{"compound": "Zr2TiC3", "space_group": "P-3m1", "method": "r2SCAN meta-GGA", "(ρλ)_max (worst transport axis) [×10⁻¹⁶ Ω m²]": 29.5}
{"compound": "Ni3As", "space_group": "I-4", "method": "r2SCAN meta-GGA", "(ρλ)_max (worst transport axis) [×10⁻¹⁶ Ω m²]": 32.2}
{"compound": "Ca2Rh3PdGa4", "space_group": "P-4m2", "method": "r2SCAN meta-GGA", "(ρλ)_max (worst transport axis) [×10⁻¹⁶ Ω m²]": 25.4}
{"compound": "Zn13Al3", "space_group": "Amm2", "method": "r2SCAN meta-GGA", "(ρλ)_max (worst transport axis) [×10⁻¹⁶ Ω m²]": 13.1}
{"compound": "NiCuSn2", "space_group": "P-3m1", "method": "r2SCAN meta-GGA", "(ρλ)_max (worst transport axis) [×10⁻¹⁶ Ω m²]": 12.3}
{"compound": "ZrTi5C3", "space_group": "C2/m", "method": "r2SCAN meta-GGA", "(ρλ)_max (worst transport axis) [×10⁻¹⁶ Ω m²]": 20.3}
{"compound": "Zr3Pd2PtZn3", "space_group": "P-62m", "method": "r2SCAN meta-GGA", "(ρλ)_max (worst transport axis) [×10⁻¹⁶ Ω m²]": 22.4}
{"compound": "Ru2BrCl5", "space_group": "Pmmn", "method": "r2SCAN+rVV10", "(ρλ)_max (worst transport axis) [×10⁻¹⁶ Ω m²]": 121, "degree of spin polarization of the current [%]": -13}
{"compound": "Er2NiSn6", "space_group": "Cmmm", "method": "r2SCAN meta-GGA", "(ρλ)_max (worst transport axis) [×10⁻¹⁶ Ω m²]": 49.6}
{"compound": "Ba2PdPt4Ge3", "space_group": "P-4m2", "method": "r2SCAN meta-GGA", "(ρλ)_max (worst transport axis) [×10⁻¹⁶ Ω m²]": 40.7}
{"compound": "CaLa5Te8", "space_group": "I-4", "method": "r2SCAN+rVV10", "(ρλ)_max (worst transport axis) [×10⁻¹⁶ Ω m²]": 52.8}
{"compound": "HfAuGa2", "space_group": "P4/mmm", "method": "r2SCAN meta-GGA", "(ρλ)_max (worst transport axis) [×10⁻¹⁶ Ω m²]": 15.6}
{"compound": "TiRh5", "space_group": "Cmmm", "method": "r2SCAN meta-GGA", "(ρλ)_max (worst transport axis) [×10⁻¹⁶ Ω m²]": 10.9}
{"compound": "Y2AsSe", "space_group": "I41/amd", "method": "r2SCAN meta-GGA", "(ρλ)_max (worst transport axis) [×10⁻¹⁶ Ω m²]": 22.0}
{"compound": "La3Mg7Sn4", "space_group": "C2/m", "method": "r2SCAN meta-GGA", "(ρλ)_max (worst transport axis) [×10⁻¹⁶ Ω m²]": 65.2}
{"compound": "MnRh5Zn6", "space_group": "Immm", "method": "r2SCAN meta-GGA", "(ρλ)_max (worst transport axis) [×10⁻¹⁶ Ω m²]": 18.9}
{"compound": "MoPd2Au2", "space_group": "P-3m1", "method": "r2SCAN meta-GGA", "(ρλ)_max (worst transport axis) [×10⁻¹⁶ Ω m²]": 18.7}
{"compound": "MnPt4", "space_group": "I4/m", "method": "r2SCAN meta-GGA", "(ρλ)_max (worst transport axis) [×10⁻¹⁶ Ω m²]": 16.0}
{"compound": "Nb4AlC3", "space_group": "P6_3/mmc", "method": "r2SCAN meta-GGA", "(ρλ)_max (worst transport axis) [×10⁻¹⁶ Ω m²]": 36.7}
{"compound": "Y6Pt2Sn", "space_group": "Immm", "method": "r2SCAN meta-GGA", "(ρλ)_max (worst transport axis) [×10⁻¹⁶ Ω m²]": 57.4}
{"compound": "La2Pt6GeB", "space_group": "I4mm", "method": "r2SCAN meta-GGA", "(ρλ)_max (worst transport axis) [×10⁻¹⁶ Ω m²]": 25.2}
{"compound": "SrFe4Al8", "space_group": "I4/mmm", "method": "r2SCAN meta-GGA", "(ρλ)_max (worst transport axis) [×10⁻¹⁶ Ω m²]": 20.2, "degree of spin polarization of the current [%]": 12}
{"compound": "La3Ag2Ga9", "space_group": "Immm", "method": "r2SCAN meta-GGA", "(ρλ)_max (worst transport axis) [×10⁻¹⁶ Ω m²]": 28.7}
{"compound": "Sr3RhIn3Sn2", "space_group": "P-62m", "method": "r2SCAN meta-GGA", "(ρλ)_max (worst transport axis) [×10⁻¹⁶ Ω m²]": 26.7}